Simulation summary

Crystal  Space group  Method  Edge wavenumber ratio ν_high/ν_low for the first gap in the r2SCAN lattice vibration spectrum (1 in the absence of a gap)  Zero-point vibrational energy (ZPVE) from the r2SCAN meta-GGA [meV atom⁻¹]  S_vib(298 K, r2SCAN) [J/(mol K)]
BeTe4Zn3  Pmn2_1  r2SCAN+rVV10, harmonic  1.16  30.4  296.8